DFT results

r²SCAN+rVV10 run on Ca2ScO3 (Immm) finished: volume of the unit cell (Z = 2) = 150.1 Å³
PBE+D4 run on CuPO2H2 (C2/m) finished: volume of the unit cell (24 atoms) = 277.2 Å³